Calculated properties

We ran DFT (r2SCAN) on MgPt₂Zn₆ [C2/m] and found that its cell volume (Z = 2) is 257.6 Å³ and its volume per atom is 14.31 Å³.
When KH2Cl3 [C2/c] is calculated with DFT (r2SCAN), the cell volume is 539.3 Å³ and the number of atoms in the cell is 24.
We ran DFT-PBE on Ba₂ZrTiO₆ [Amm2] and found that its cell volume V is 289.8 Å³ and its number of formula units Z is 2.
We ran MS2 on NaMgSb [P4/nmm] and found that its conventional cell volume (Z = 2) is 162.3 Å³ and its volume per atom is 27.05 Å³.
We ran hybrid DFT (HSE06) on CoB [P-6m2] and found that its conventional cell volume (Z = 1) is 15.91 Å³.
We ran DFT (r2SCAN) on Ca2GaSi3 [R3m] and found that its unit cell volume (hexagonal axes, 18 atoms) is 403.4 Å³.
When GePbC [I4₁md] is calculated with MACE-MPA-0 (machine-learned potential) (remark: doubtful: it relaxed to a cell whose proportions differ from the given one's by over 8%), the unit cell volume (12 atoms) is 236.0 Å³.
We ran GFN1-xTB (tight binding) on Mo₂S₃Se [P2₁/m] (remark: doubtful: it relaxed to a cell whose proportions differ from the given one's by over 8%) and found that its unit cell volume is 222.1 Å³ and its number of formula units Z is 2.
When MnP-type PtGe is calculated with vdW-DF-cx, the volume of the unit cell is 130.2 Å³ and the number of atoms in the cell is 8.
We ran DFT (r2SCAN) on Zn₃BeS₄ [I4̄2m] and found that its volume of the unit cell is 290.2 Å³, its number of atoms in the cell is 16 and its volume per atom is 18.14 Å³.
We ran r2SCAN+rVV10 on KMnAs [P4/nmm] and found that its unit-cell volume is 145.3 Å³ and its number of formula units Z is 2.
We ran PBE+D3(BJ) on LiCa₂Ga [Fm3̄m] and found that its volume of the unit cell is 402.3 Å³ and its number of atoms in the cell is 16.
We ran r2SCAN+rVV10 on K₂Hg₃Sn₂S₈ [Aea2] and found that its unit cell volume is 1624 Å³ and its number of atoms in the cell is 60.
When Mg₅HgSe₂Te₄ [P3m1] is calculated with DFT-PBE, the unit cell volume (Z = 1) is 386.4 Å³ and the volume per atom is 32.20 Å³.
We ran MACE-MPA-0 (machine-learned potential) on BaSrSb [Imm2] and found that its cell volume is 488.2 Å³ and its number of formula units Z is 4.
We ran hybrid DFT (HSE06) on NdTa₇O₁₉ [P1] and found that its volume of the conventional unit cell (Z = 1) is 362.6 Å³.
We ran r2SCAN+rVV10 on ScGe₂SbS₅ [P3m1] and found that its conventional cell volume is 191.1 Å³ and its number of formula units Z is 1.
We ran DFT-PBEsol on CaBe₂N₂ [P3̄m1] and found that its volume of the unit cell (5 atoms) is 45.13 Å³.
We ran r2SCAN+rVV10 on SrIr [P6₃/mmc] and found that its unit cell volume (Z = 4) is 263.5 Å³.
We ran DFT (r2SCAN) on La₂Rh₃C₂ [P1] and found that its cell volume is 1294 Å³ and its number of formula units Z is 11.
We ran DFT (r2SCAN) on BaCoN [Pnma] and found that its cell volume (Z = 20) is 1242 Å³ and its volume per atom is 20.70 Å³.
When HfSeI [P4₂/mmc] is calculated with r2SCAN+rVV10, the unit-cell volume is 325.9 Å³ and the number of atoms in the cell is 12.
We ran DFT-PBE on TiTa₃C₄ [Pmmm] and found that its cell volume V is 87.70 Å³, its number of atoms in the cell is 8 and its volume per atom is 10.96 Å³.
When Sr3V2MoGe3 [Pmmm] is calculated with DFT (r2SCAN), the conventional cell volume is 244.3 Å³ and the number of atoms in the cell is 9.
When K2ZnMn2O7 [P-421m] is calculated with r2SCAN+U, the conventional cell volume (24 atoms) is 383.0 Å³ and the volume per atom is 15.96 Å³.
When LaFeTi2O6 [I-42m] is calculated with MACE-MPA-0 (machine-learned potential), the unit cell volume (20 atoms) is 233.6 Å³ and the volume per atom is 11.68 Å³.
When InGeTe [R3̄m] is calculated with vdW-DF3-opt2, the unit-cell volume (hexagonal axes) is 565.7 Å³ and the number of formula units Z is 6.
When Ti₉Sn₄O₂₆ [P4₂/mnm] is calculated with B3LYP, the unit cell volume is 865.8 Å³ and the number of formula units Z is 2.
When Sc3InN4 [I4/mmm] is calculated with DFT (LDA), the conventional cell volume is 180.4 Å³ and the number of atoms in the cell is 16.
We ran r2SCAN+rVV10 on Tl₂CdGeSe₄ [I4̄2m] and found that its unit cell volume is 430.7 Å³ and its number of formula units Z is 2.
When CsBiO₂ [C2/c] is calculated with DFT-PBE, the unit cell volume (16 atoms) is 420.1 Å³.
We ran DFT (r2SCAN) on ScNi₅ [F4̄3m] and found that its unit-cell volume is 292.3 Å³ and its number of atoms in the cell is 24.